Computed values

Rb2Cr2NpS6 in C2/m; r²SCAN; electron density of states mass: 3.1 m_e; effective density of conduction states at 300 K: 1.4e+20 per cm³; distance to the next conduction band of its spin: 0.38 eV; hole mass: 9.1 m_e; hole density of states mass: 10 m_e; effective density of valence states at 300 K: 8.1e+20 per cm³